{"formula": "Ba4Nb2WO12", "sg": "R3m", "xc": "r2SCAN meta-GGA", "dE_g/dP [meV/GPa]": 10.4, "calculated band-gap deformation potential dE_g/d ln V [eV]": -1.22, "calculated direct-gap volume deformation potential a_V [eV]": -1.22, "bulk modulus B [GPa]": 117}
{"formula": "Sr2La2MgMnO8", "sg": "C2/m", "xc": "r2SCAN+U", "dE_g/dP [meV/GPa]": 18.6, "calculated band-gap deformation potential dE_g/d ln V [eV]": -2.63, "calculated direct-gap volume deformation potential a_V [eV]": -2.65, "logarithmic derivative of the magnetic moment with respect to volume": 0.43, "bulk modulus B [GPa]": 141}
{"formula": "PrTmS₃", "sg": "P2₁/m", "xc": "r2SCAN meta-GGA", "remark": "4f levels left out", "dE_g/dP [meV/GPa]": -36.6, "calculated band-gap deformation potential dE_g/d ln V [eV]": 3.02, "calculated direct-gap volume deformation potential a_V [eV]": 3.02, "bulk modulus B [GPa]": 82.4}
{"formula": "PdTiO₄", "sg": "I4₁md", "xc": "r2SCAN meta-GGA", "dE_g/dP [meV/GPa]": 10.5, "calculated band-gap deformation potential dE_g/d ln V [eV]": -2.39, "calculated direct-gap volume deformation potential a_V [eV]": -2.35, "bulk modulus B [GPa]": 227}